Computed values

F$_5$Fr$_2$Zn (P4/mmm, No. 123) | DFT-r2SCAN | electron density of states mass: 15 m_e | effective density of conduction states at 300 K: 1.4e+21 per cm³ | hole mass: 2.7 m_e | hole density of states mass: 11 m_e | effective density of valence states at 300 K: 9.4e+20 per cm³ | distance to the next valence band of its spin: 0.36 eV
Ca$_2$Ga$_3$Ni$_4$Si (P$\bar{4}$m2, No. 115) | DFT-r2SCAN | magnetisation: 0.029 T | spin polarisation at Fermi level: 4 %
BaCuLaS$_3$ (Pnma, No. 62), n-type carriers | HSE06+SOC | Seebeck coefficient at 300 K (doping 1e+18 per cm³): -473 μV/K | Seebeck coefficient at 300 K (doping 1e+19 per cm³): -277 μV/K | Seebeck coefficient at 300 K (doping 1e+20 per cm³): -104 μV/K | Seebeck coefficient at 300 K (doping 1e+21 per cm³): -19 μV/K
H_i at the TiC(111)/4H-SiC(0001) interface, at a coverage of 3.05 × 10¹⁴ atoms cm⁻² | DFT-HSE06 (remark: a nearly equal site gives another shift; the cell has a built-in field; a lone dopant may differ; an idealized interface; the same calculation in r2SCAN failed its lab check on Si and Ge) | electron barrier: 1.20 eV | hole barrier: 1.94 eV
CoHf$_6$Te$_2$ (P$\bar{6}$2m, No. 189) | DFT-r2SCAN | electrons per atom (filled shells, Te 5p): 4.1 | band centre from the Fermi level (filled shells, Te 5p): -5.52 eV
ZrCuZn5 (P4/mmm) | DFT-r2SCAN | volume: 16 Å³ per atom
Zr$_5$Si$_3$(10$\bar{1}$0) (P6$_3$/mcm)/HfPdSn(110) (F$\bar{4}$3m) junction | r2SCAN+rVV10 | shortest distance across: 2.76 Å | interface dipole: -0.516 eV
Mn$_2$PdTi$_3$ (P4/mmm, No. 123) | DFT-r2SCAN | elastic constant (C11): 348 GPa | elastic constant (C12): 104 GPa | elastic constant (C13): 111 GPa | elastic constant (C33): 325 GPa | elastic constant (C44): 52.1 GPa | elastic constant (C66): 73.9 GPa
LaScGe (I4/mmm), (001) surface, ending in La over Ge | DFT-r2SCAN | tensile surface stress averaged over directions: 1.4 N/m
PtCu6 (R-3) | GFN1-xTB (tight binding) | lowest optical phonon at the zone centre (negative if imaginary): 76.54 cm⁻¹
CaN$_2$Ti (Pna2$_1$, No. 33) | DFT-r2SCAN | theoretical least direct gap: 2.47 eV
Ca$_2$CuZn (R3m, No. 160) | r2SCAN+rVV10 | colour CIELAB (L*): 88 | colour CIELAB (a*): 2 | colour CIELAB (b*): 5 | colour CIELAB (C*): 5
Al$_7$N$_8$Sc (Cm, No. 8) | DFT-r2SCAN | highest mode slope: 4.1 cm-1/GPa | highest mode Gruneisen parameter: 1.06 | least Gruneisen parameter of modes from 50 cm-1: -0.57 | bulk modulus: 198 GPa
cristobalite-type boron phosphate, 12 GPa | HSE06+BSE | binding energy of the lowest direct exciton: 1.551 eV | energy of the lowest bright exciton: 9.229 eV | refractive index at 589 nm with excitons: 1.704; vs observed: BPO4 (high-cristobalite type, I-4) at ambient pressure: refractive index 1.597 (at 589 nm, mean index)
CaScSe$_2$ (P4/mmm, No. 123) | SCAN+rVV10 | volume: 23 Å³ per atom
tantalum dioxyfluoride (Imma, No. 74) | DFT-r2SCAN | elastic constant (C11): 270 GPa | elastic constant (C12): 57.8 GPa | elastic constant (C13): 185 GPa | elastic constant (C22): 596 GPa | elastic constant (C23): 55.3 GPa | elastic constant (C33): 255 GPa
Mn2Fe2Ni2GaAl (P-4m2) | DFT-r2SCAN | site moments (Al): -0.04 μB
Eu(OH)Br·2H$_2$O (P4/nmm, No. 129) | r2SCAN+rVV10 shifted to the HSE06 gap | refractive index at long wavelengths: 1.73 | electronic permittivity: 2.98 | refractive index at 589 nm: 1.75 | birefringence at long wavelengths: 0.020 | birefringence at 589 nm: 0.024 | Abbe number: 36
La$_4$SSnTe$_2$ (Imma, No. 74) | r2SCAN+rVV10 | interband ε2 (3 eV): 6.2 | interband ε2 (5 eV): 8.9
LiTl2PS4 (Fddd) | r2SCAN+rVV10 shifted to the HSE06 gap | refractive index at long wavelengths: 2.37 | electronic permittivity: 5.63 | refractive index at 589 nm: 2.52 | birefringence at long wavelengths: 0.037 | birefringence at 589 nm: 0.054 | Abbe number: 11
GaIn$_7$ (Fm$\bar{3}$m, No. 225) | DFT-r2SCAN | electrons per atom (filled shells, Ga 4p): 1.7 | band centre from the Fermi level (filled shells, Ga 4p): -3.33 eV
EuPtGa (Pnma) | DFT-r2SCAN | sizes of spin moments (with spin-orbit coupling, Eu): 6.66 μB
CoMn$_2$Sn (F$\bar{4}$3m, No. 216), (110)-oriented surface, 8.4 Å thick layer | DFT-HSE06 (remark: doubtful: it includes the strain energy of another functional's geometry) | surface energy: 0.3 J/m²
GeSn$_3$Te$_4$ (R3m, No. 160), Sn 3d5/2 core electrons | DFT-HSE06 | binding energy from the valence band top: 483.16 eV
hexagonal SnTi$_3$, (10$\bar{1}$1)-oriented surface, 3.4 Å thick layer | SevenNet-l3i5 (machine-learned potential) | surface energy: 1.4 J/m²
AgSc$_2$Zn (P4/mmm, No. 123) | DFT-HSE06 | density of states within about 0.4 eV of the Fermi level: 0.542 states/eV per atom
Ti(0001) on a KMgF$_3$(110) substrate | r2SCAN+rVV10 with HSE06 band edges | electron barrier: 2.57 eV
AgAuCaPd (I$\bar{4}$m2, No. 119) | DFT-PBEsol | lowest optical phonon at the zone centre (negative if imaginary): 99.95 cm⁻¹ | resistivity from phonons at 300 K (in the basal plane): 6.584 μΩ cm | resistivity from phonons at 300 K (along c): 5.121 μΩ cm | electron-phonon coupling constant λ: 0.142 | electrons' mean free path at 300 K: 26.00 nm
Hf2TaNbGe2 (Immm) | DFT (LDA) | volume: 17 Å³ per atom
Br$_5$Li$_2$Mn (Cm, No. 8), Co-for-Mn substitution, 1 in every 4 substituted | HSE12 (remark: doubtful) | theoretical widest gap near the Fermi level: 1.507 eV
Sr3Cr2HfO9 (C2) | r2SCAN+U and HSE06 | elastic constant (C11): 332 GPa | elastic constant (C12): 104 GPa | elastic constant (C13): 109 GPa | elastic constant (C22): 318 GPa | elastic constant (C23): 105 GPa | elastic constant (C33): 316 GPa
AlGeTa$_4$ (I422, No. 97) | DFT-HSE06 | theoretical band gap: 0.0 eV